Simulation summary

TlDySe2 (space group #166); HSE06 hybrid DFT; undoped Seebeck coefficient (c, 900 K) 795 μV/K
Ta3S2 (space group #39); r2SCAN+SOC (remark: The undoped crystal's own electrons and holes change the coefficient by 10 μV/K or more up to 10²⁰ per cm³ at 300 K, up to 10²⁰ at 600 K and up to 10²¹ at 900 K, and the second set's often at heavier doping and lower temperature too. Those values hang on the overlap, and on giving electrons and holes the same relaxation time. r2SCAN can close a real gap. HSE06 gives these bands no gap); undoped Seebeck coefficient (300 K) 4 μV/K; undoped Seebeck coefficient (600 K) 7 μV/K; undoped Seebeck coefficient (900 K) 13 μV/K